{"compound": "Rb2SnI6", "space_group": "Fm-3m", "method": "PBE+D3", "cell volume V (36 atoms) [Å³]": 1638}
{"compound": "vacancy-ordered double perovskite Rb2TiCl6", "space_group": "Fm-3m", "method": "BLYP", "conventional cell volume (Z = 4) [Å³]": 1131}